Computed values

When Rb₄NaCr₃F₁₂ [I4₁md] is calculated with r2SCAN+U, the unit cell volume (80 atoms) is 1202 Å³.
When Sc2GeSnO6 [R3] is calculated with DFT (PBEsol), the conventional cell volume (hexagonal axes, 30 atoms) is 369.4 Å³ and the volume per atom is 12.31 Å³.
We ran DFT-LDA on GeO₂ [C222₁] and found that its unit cell volume (24 atoms) is 354.7 Å³.
When ZnWO₄ [P2/c] is calculated with BLYP, the unit cell volume (12 atoms) is 141.8 Å³.
When Ta₄Au [I4/m] is calculated with SevenNet-0 (machine-learned potential) (remark: doubtful: it relaxed to a cell whose proportions differ from the given one's by over 8%), the volume of the conventional unit cell (Z = 2) is 184.6 Å³ and the volume per atom is 18.46 Å³.
When SnSe₂ [R3̄m] is calculated with rev-vdW-DF2, the volume of the unit cell (hexagonal axes, Z = 6) is 472.4 Å³.
We ran DFT (PBE) on ScNbInC [P6₃mc] and found that its unit cell volume is 135.8 Å³ and its number of formula units Z is 2.
We ran r2SCAN+rVV10 on CaAu₂Sn₇ [I4/mmm] and found that its volume of the unit cell is 516.1 Å³ and its number of formula units Z is 2.